At the r²SCAN level, Zn3HgCd2S6 (P3m1, No. 156) shows a ΔHf of -0.78 eV atom⁻¹. At the r²SCAN level, Na6FeS4 (P63mc) shows a ΔHf of -1.15 eV atom⁻¹. According to rev-vdW-DF2, TaGe2 (I4/mmm) has a ΔHf of -0.18 eV atom⁻¹. According to HSE06, LaAuO2 (P2/c) has a ΔHf of -2.25 eV atom⁻¹. At the r2SCAN+rVV10 level, Sn2HfS3Se3 (R3, No. 146) shows a ΔHf of -0.85 eV atom⁻¹. At the PBEsol level, ZrPtAl (P-62m) shows a ΔHf of -1.06 eV atom⁻¹. According to r²SCAN, BiPd2LaAs (P4/nmm, No. 129) has a ΔHf of -0.86 eV atom⁻¹. At the PET-OMAD-S (machine-learned potential) level, W2Nb3 (R-3m, No. 166) shows a ΔHf of -0.03 eV atom⁻¹. At the MS0 level, Li2AgSc (Fm-3m, No. 225) shows a ΔHf of -0.03 eV atom⁻¹. According to r²SCAN, RuCuSrO5 (C2/c, No. 15) has a ΔHf of -1.42 eV atom⁻¹. At the HSE06 level, RbKBi2O4 (C2) shows a ΔHf of -1.30 eV atom⁻¹. At the MS0 level, Ta6As5P (P-62m, No. 189) shows a ΔHf of -0.60 eV atom⁻¹. At the r2SCAN+U level, a disordered solid solution of LuV0.75Rh0.25O3 (Pnma, No. 62) shows a ΔHf of -3.06 eV atom⁻¹. At the r2SCAN+U level, V6Mn7Mg11O24 (P-4m2, No. 115) shows a ΔHf of -2.48 eV atom⁻¹. According to PBEsol, perovskite Ni3MgC has a ΔHf of -0.17 eV atom⁻¹. According to r²SCAN, Al3Nd2Ge4 (Cmce, No. 64) has a ΔHf of -0.50 eV atom⁻¹.